Calculations on triclinic NbTe2Br2 [P-1] ((001) in-plane biaxial strain of +1.5%) with r²SCAN+D3(BJ) yield a d_max from Br to its first coordination shell of 2.850 Å and a (001) out-of-plane strain of -0.981 %.